First-principles data

1. B11 TiAu in P4/nmm, Pd substituting for Ti, 1 in 16: BEEF-vdW density of states within about 0.4 eV of the Fermi energy 0.746 states/eV per atom
2. Na3Sr5Nb4V4O24 in C2, double counting: fixed, bands: pbesol, kelvin: 600: PBEsol+DMFT at 600 K with a fixed double counting DMFT magnetic-ion character of the band-edge states (lesser of the two edge values, 0 if there is no gap or a broad band defines it) 0.00 %
3. Sr6(BP4O16)(PO4) in I-4c2, evaluated at temperature T = 300 K: r²SCAN median v_g (heat carriers) 2.6 km s⁻¹
4. TmScIn in P6_3/mmc: r²SCAN ΔH_f -0.5 eV atom⁻¹
5. Pd2SnRuTe6 in Pm, no spin: r2SCAN+rVV10 mass per unit volume 8.10 g/cm^3, crystal binding energy relative to isolated atoms 3.76 eV atom⁻¹, DOS(E_F) 0.323 per eV per atom
6. NaNO in P2_1/c, point defect F_{O}, Wyckoff position 4e at (0.03, 0.15, 0.86): r2SCAN with HSE06 band edges (+1/0) CTL above the VBM 1.34 eV, (+1/0) CTL below the CBM 3.56 eV, (0/-1) CTL above the VBM 2.50 eV, (0/-1) CTL below the CBM 2.39 eV
7. gallium occupying the germanium site at the interface of GeO2 grown on (001)-oriented germanium, 1.55 × 10¹⁴ atoms per square centimeter: HSE06 (remark: includes band bending; an idealized interface; this method failed its lab check) upward shift of the GeO2 band edges relative to germanium caused by the dopant 0.64 eV
8. Sr5Ga6 in Cmmm: r²SCAN average Bader volume of Sr 23.1 Å³, average Bader volume of Ga 35.3 Å³
9. Fr5PaSe5 in C2/m: r2SCAN+rVV10 ΔH_f -1.4 eV atom⁻¹
10. ordered AgI0.25Br0.75 in Pmn2_1: r2SCAN+rVV10 average Bader volume of Ag 24.8 Å³, average Bader volume of I 42.7 Å³, average Bader volume of Br 34.2 Å³
11. Yb3Si5(10-10) contact to KBr(100): r2SCAN+rVV10 with HSE06 band edges (remark: this method failed a lab check: a barrier's change between two metals on one substrate) electron barrier height 1.04 eV, hole barrier height 4.48 eV
12. La2O2(O2) in C2/m, C on O's site, site 4i at 0.43 0 0.57: DD-RSH-CAM (+2/+1) CTL above the VBM 2.40 eV, (+2/+1) CTL below the CBM 4.26 eV, (+1/0) CTL above the VBM 3.47 eV, (+1/0) CTL below the CBM 3.19 eV, (0/-1) CTL above the VBM 4.75 eV, (0/-1) CTL below the CBM 1.92 eV